First-principles data

* ordered Ta0.375Nb0.625N (P-6m2): DFT-PBEsol density of states within about 0.4 eV of the Fermi level 0.202 states/eV per atom, shear modulus (Hill average) 215.9 GPa, Young's modulus (Hill average) 537.2 GPa, elastic constant C11 636.6 GPa, elastic constant C12 233.7 GPa, elastic constant C13 186.5 GPa
* CsKRuI6 (F-43m), 1 + 1 superlattice: WC density of states within about 0.4 eV of the Fermi level 0.835 states/eV per atom, spin polarisation near the Fermi level -39.56 %, largest spin moment on one atom 1.157 μB